Simulation summary

Crystal & Symmetry & Method & Result \\
\hline
Hf2VIn & P4/mmm, no. 123 & HSE06 & unit cell volume 79.23 Å³; number of atoms in the cell 4; volume per atom 19.81 Å³ \\
Mo2Ru3Ni & P3m1 & LDA & volume of the conventional unit cell (Z = 1) 80.26 Å³ \\
Ti2VIn & P4/mmm, no. 123 & r2SCAN & cell volume V 69.52 Å³; number of formula units Z 1; volume per atom 17.38 Å³ \\
B2 MgAg & Pm-3m & vdW-DF-C09 & cell volume (Z = 1) 35.61 Å³ \\
Sr2Nb2O7 & Cmcm, no. 63 & PBEsol & volume of the unit cell (Z = 4) 608.9 Å³ \\
CsCdYF6 & P312 & optB88-vdW & volume of the unit cell 191.7 Å³; number of formula units Z 1 \\
SOCl2 & P2_1/m, no. 11 & rVV10 & unit cell volume 187.4 Å³; number of formula units Z 2 \\
Sc3C2 & R-3c, no. 167 & r2SCAN & cell volume V (hexagonal axes, 30 atoms) 458.1 Å³; volume per atom 15.27 Å³ \\
Mg2NiWO6 & R3, no. 146 & r2SCAN+U & cell volume V (hexagonal axes, 30 atoms) 312.6 Å³ \\
Ti2Ag & P6_3/mmc, no. 194 & PBE & volume of the conventional unit cell (Z = 2) 105.6 Å³ \\
La4GeBi & P2_1/m, no. 11 & r2SCAN & unit cell volume 386.6 Å³; number of formula units Z 2; volume per atom 32.22 Å³ \\
RbNiO2 & Cmcm, no. 63 & PBEsol & unit-cell volume (Z = 4) 305.8 Å³ \\
HfMoNb & P4/nmm, no. 129 & SCAN+rVV10 & cell volume 107.6 Å³; number of atoms in the cell 6 \\
Al2H & P4_2/mnm, no. 136 & r2SCAN & volume of the conventional unit cell 70.20 Å³; number of atoms in the cell 6 \\
NiAs-type IrSn & P6_3/mmc, no. 194 & PBEsol & unit cell volume (Z = 2) 76.88 Å³; volume per atom 19.22 Å³ \\
Ca3Mn2O8 & R-3m, no. 166 & r2SCAN & cell volume V (hexagonal axes) 485.2 Å³; number of atoms in the cell 39 \\